compound, symmetry, functional, result
wolframite-type InO4V, -, DFT (r2SCAN), unit cell volume (12 atoms) 131.7 Å³
Ag, "Im-3m, cubic", DFT-PBEsol, unit cell volume (2 atoms) 33.55 Å³
orthorhombic F2Sn, -, DFT-PBEsol, unit cell volume 205.7 Å³; number of atoms in the cell 12; volume per atom 17.14 Å³
ZrTaAu intermetallic, "P4/nmm, tetragonal", r2SCAN+SOC, unit cell volume (6 atoms) 115.0 Å³; volume per atom 19.16 Å³
CoGeO6Ru, "P-31c, trigonal", r2SCAN+U, unit cell volume (18 atoms) 183.6 Å³
LiTiReO6, P312, DFT (r2SCAN), unit cell volume (Z = 1) 100.9 Å³; volume per atom 11.21 Å³
Hg2STe4Zn3, "R3m, rhombohedral", Stillinger-Weber (force field), unit cell volume (hexagonal axes) 847.5 Å³; number of formula units Z 3
alpha-NiS, P63/mmc, DFT-PBEsol, unit cell volume 50.97 Å³; number of atoms in the cell 4
CSi, "P63/mmc, hexagonal", non-SCC DFTB (tight binding), unit cell volume 46.02 Å³; number of formula units Z 2
CuAu-ordered AsGa2Sb, "P-4m2, tetragonal", DFT-PBEsol, unit cell volume (4 atoms) 102.4 Å³; volume per atom 25.59 Å³
Ba3Fe2SnO9, P-3m1, DFT-PBEsol, unit cell volume 189.0 Å³; number of atoms in the cell 15
barium chromium neptunium sulfide Ba2CrNpS6, "C2/m, monoclinic", DFT (r2SCAN), unit cell volume 483.2 Å³; number of atoms in the cell 20
indium hafnium sulfide In2HfS3, "P21/m, monoclinic", rev-vdW-DF2, unit cell volume 294.2 Å³; number of atoms in the cell 12
Sr2CoGeSi2, Fmmm, DFT-PBE, unit cell volume (48 atoms) 1113 Å³
copper zinc oxide CuZn3O3, "P21212, orthorhombic", DFT (r2SCAN), unit cell volume (Z = 8) 656.3 Å³
strontium indium arsenide SrIn2As2, "P63/mmc, hexagonal", hybrid DFT (HSE06), unit cell volume 284.9 Å³; number of formula units Z 2